Simulation summary

At the HSE06 hybrid DFT level, interstitial B in amorphous Hf2Si2O5N2 (mean over sites) (remark: this method missed its lab check in oxides; a learned potential made the glass; only 3 of 6 sites gave a value) shows a +1 → +2 charge transition level above the valence band top, atoms fixed in the relaxed structure of charge state +1 of 0.09 eV and a vertical transition level (+1 → +2), depth below the conduction band minimum of 4.18 eV.
According to HSE06 hybrid DFT, O(N) in amorphous Al3NO3 (site-averaged) (remark: this method missed its lab check in oxides; a learned potential made the glass; only 1 of 6 sites gave a value) has a -1 → 0 charge transition level above the valence band top, atoms fixed in the relaxed structure of charge state -1 of 2.29 eV and a vertical transition level (-1 → 0), depth below the conduction band minimum of 2.48 eV.
At the HSE06 hybrid DFT level, Ru on Hf's site in amorphous HfO2 (mean over sites) (remark: this method missed its lab check; a learned potential made the glass) shows a +1 → 0 charge transition level above the valence band top, atoms fixed in the relaxed structure of charge state +1 of 2.75 eV, a vertical transition level (+1 → 0), depth below the conduction band minimum of 2.86 eV, a 0 → +1 charge transition level above the valence band top, atoms fixed in the relaxed structure of charge state 0 of 0.94 eV and a vertical transition level (0 → +1), depth below the conduction band minimum of 4.68 eV.
At the HSE06 hybrid DFT level, V(O) in amorphous Al2HfO5 (site-averaged) (remark: this method missed its lab check; a learned potential made the glass; only 5 of 12 sites gave a value) shows a -1 → -2 charge transition level above the valence band top, atoms fixed in the relaxed structure of charge state -1 of 6.45 eV and a vertical transition level (-1 → -2), depth below the conduction band minimum of -0.61 eV.
At the HSE06 hybrid DFT level, Mn(Ge) in amorphous GeO2 (site-averaged) (remark: this method missed its lab check; a learned potential made the glass) shows a -1 → 0 charge transition level above the valence band top, atoms fixed in the relaxed structure of charge state -1 of 1.36 eV, a vertical transition level (-1 → 0), depth below the conduction band minimum of 3.87 eV, a -2 → -1 charge transition level above the valence band top, atoms fixed in the relaxed structure of charge state -2 of 3.01 eV and a vertical transition level (-2 → -1), depth below the conduction band minimum of 2.21 eV.
At the HSE06 hybrid DFT level, Au on In's site in amorphous InGaZnO4 (mean over sites) (remark: this method missed its lab check; a learned potential made the glass) shows a +1 → 0 charge transition level above the valence band top, atoms fixed in the relaxed structure of charge state +1 of 1.79 eV, a vertical transition level (+1 → 0), depth below the conduction band minimum of 0.94 eV, a -1 → 0 charge transition level above the valence band top, atoms fixed in the relaxed structure of charge state -1 of 0.89 eV, a vertical transition level (-1 → 0), depth below the conduction band minimum of 1.80 eV, a -2 → -1 charge transition level above the valence band top, atoms fixed in the relaxed structure of charge state -2 of 0.67 eV and a vertical transition level (-2 → -1), depth below the conduction band minimum of 2.04 eV.
According to HSE06 hybrid DFT, Sn(Sc) in amorphous Sc2O3 (site-averaged) (remark: this method missed its lab check; a learned potential made the glass; only 1 of 6 sites gave a value) has a +1 → 0 charge transition level above the valence band top, atoms fixed in the relaxed structure of charge state +1 of 5.16 eV and a vertical transition level (+1 → 0), depth below the conduction band minimum of 0.17 eV.
At the HSE06 hybrid DFT level, Si(Hf) in amorphous La2Hf2O7 (site-averaged) (remark: this method missed its lab check; a learned potential made the glass; only 1 of 6 sites gave a value) shows a -1 → 0 charge transition level above the valence band top, atoms fixed in the relaxed structure of charge state -1 of 2.98 eV and a vertical transition level (-1 → 0), depth below the conduction band minimum of 2.39 eV.